First-principles data

| compound | space group | functional | remark | result |
|---|---|---|---|---|
| KTiCuAs2 | I-4m2 | r2SCANh | - | magnetic moment 0.00 μB/formula unit |
| CdGe2I6 | R-3, No. 148 | r2SCAN+rVV10 | - | magnetic moment 0.00 μB per formula unit |
| CuCrS2 | P63/mmc | PBEsol+SOC | another spin order may be lower | magnetic moment 3.00 μB/formula unit |
| AuNi2AgCs4O8 | Cm, No. 8 | r2SCAN+U | the magnetic order is undecided | net magnetic moment 2.00 μB per formula unit |
| Al2PdRh | R-3m, No. 166 | r²SCAN | - | total magnetic moment per formula unit 0.00 μB |
| Al5Ni2Hf | I4/mmm, No. 139 | r²SCAN | - | net magnetic moment per formula unit 0.00 μB |
| Ru2PbBaO6 | I-42m, No. 121 | HSE | another spin order may be lower | magnetic moment 4.00 μB per formula unit |
| AlBa3 | Cmcm, No. 63 | r²SCAN | - | net moment per formula unit 0.00 μB |
| GaInTe2 | Cm, No. 8 | r²SCAN | - | magnetic moment per formula unit 0.00 μB |
| MnTaHf | Imma, No. 74 | r²SCAN | - | net magnetic moment 0.67 μB per formula unit |
| Zn2MgS3 | Cmc2_1, No. 36 | r2SCAN+rVV10 | - | magnetic moment 0.00 μB per formula unit |
| K2Si2O5 | P63 | r2SCAN+rVV10 | - | total spin moment per formula unit 0.00 μB |
| Bi4Ba3 | Fdd2, No. 43 | r2SCAN+rVV10 | - | magnetic moment per formula unit 0.00 μB |
| bromine mononitrate | P2_12_12_1, No. 19 | r2SCAN+D4 | - | net moment 0.00 μB per formula unit |
| IrCoP4 | P2_1, No. 4 | r²SCAN | - | net magnetic moment 0.00 μB per formula unit |
| FeB-type lanthanum monosilicide | - | r2SCAN+D4 | - | total spin moment 0.4 μB/formula unit |
| Al2Mn | P4/mmm, No. 123 | rev-vdW-DF2 | doubtful: the cell isn't fully relaxed; other calculations of this phase find no net moment | net magnetic moment per formula unit 1.05 μB |
| Al5Sb3Te3 | Pmm2, No. 25 | HSE | - | net moment per formula unit 0.00 μB |
| Fe2RuCa3O9 | P-3m1, No. 164 | OFR2 | another spin order may be lower | magnetic moment 9.90 μB/formula unit |
| GaRbGe | P4/nmm, No. 129 | r2SCAN+rVV10 | - | magnetic moment 0.00 μB per formula unit |
| CuAgCs2O2 | C2/m, No. 12 | r2SCANh | - | net moment 0.00 μB/formula unit |
| Co3Fe2Mn | P4/mmm, No. 123 | GGA-PBEsol | - | net magnetic moment 13.56 μB/formula unit |
| TaPa2NaO8 | I-42m, No. 121 | r2SCAN+rVV10 | - | net magnetic moment 0.00 μB/formula unit |
| CsAgNO3F | P-6m2, No. 187 | r²SCAN | - | total magnetic moment 0.00 μB per formula unit |